First-principles data

| Compound | Space group | Functional | Remark | Result |
|---|---|---|---|---|
| Ag$_7$Pd | Pmm2 | EAM (force field) | - | volume of the unit cell 134.8 Å³; number of formula units Z 1 |
| BiNiO2F | Cm | r2SCAN+rVV10 | - | volume of the unit cell 254.0 Å³; number of atoms in the cell 20 |
| CSi$_4$ | P1 | GFN1-xTB (tight binding) | - | unit cell volume 169.7 Å³; number of formula units Z 2 |
| scandium aluminate (ScAlO$_3$) | R3m | MACE-MPA-0 (machine-learned potential) | - | cell volume (hexagonal axes, Z = 3) 159.2 Å³; volume per atom 10.62 Å³ |
| zinc telluride (ZnTe) | P3m1 | PBEsol | - | unit-cell volume (Z = 8) 446.4 Å³ |
| Hg$_2$Pb$_3$Se$_3$Te$_2$ | Cm | PET-OMat-S (machine-learned potential) | - | unit-cell volume (Z = 2) 639.5 Å³ |
| In$_8$Pd$_6$Mg | R$\bar{3}$ | r2SCAN | - | cell volume V (hexagonal axes) 889.2 Å³; number of formula units Z 3 |
| ordered AlSe$_{0.5}$S$_{0.5}$ | Pmn2$_1$ | MACE-MPA-0 (machine-learned potential) | doubtful: it relaxed to a cell whose proportions differ from the given one's by over 8% | cell volume (8 atoms) 201.3 Å³; volume per atom 25.16 Å³ |